Computed values

SrRh$_{2}$Ge$_{4}$ (strontium rhodium germanide) (P4/mmm) was studied in r2SCAN meta-GGA, where its cell volume equals 143.7 Å³ and its number of formula units Z equals 1.
Within GGA-PBEsol, B2 CsBr is found to have a cell volume (Z = 1) of 76.62 Å³.
Within r2SCAN meta-GGA, RhPt$_{6}$Ge (rhodium platinum germanide) (Cmcm) is found to have a cell volume of 497.3 Å³ and a number of atoms in the cell of 32.
Rb2Nd2NpS6 (C2/m) was studied in r2SCAN+rVV10, where its cell volume (22 atoms) equals 679.8 Å³.